[DFT-r2SCAN] OsRuTi2 (Fm-3m): magnetic moment = 0.00 μB per formula unit
[PBE+U] Au2CoF8 (P21/c): magnetic moment = 0.00 μB per formula unit
[DFT-r2SCAN] CuRu4V3 (R-3m): magnetic moment = 0.00 μB per formula unit
[r2SCAN+U] Ba3VO6B (P-1): magnetic moment = 0.00 μB per formula unit
[DFT-r2SCAN] ZrSiS (P4/nmm): magnetic moment = 0.00 μB per formula unit
[DFT-r2SCAN] InO2H (P213): magnetic moment = 0.00 μB per formula unit
[DFT-r2SCAN] KCs2OF (C2/m): magnetic moment = 0.00 μB per formula unit
[DFT-r2SCAN] W4Cu2O11Te2 (Immm) (remark: the magnetic order is undecided): magnetic moment = 0.00 μB per formula unit
[DFT-r2SCAN] Rh3Zr5 (P63/mcm): magnetic moment = 0.00 μB per formula unit
[DFT-PBE] Fe3TiN (P4/mmm): magnetic moment = 6.91 μB per formula unit
[DFT-r2SCAN] Co4Cu3CaO12 (Im-3): magnetic moment = 1.0 μB per formula unit
[DFT-PBEsol] MnCo7 (P4/mmm) (remark: another spin order may be lower): magnetic moment = 10.77 μB per formula unit